Simulation summary

When OsIn3K3O8 (R-3m, No. 166) is calculated with DFT (r2SCAN), the separation of the two highest valence bands in the VBM spin channel is 0.48 eV.

When FeCdLi2Cl6 (P1, No. 1) is calculated with r²SCAN+U, the separation of the two highest valence bands in the VBM spin channel is 0.57 eV.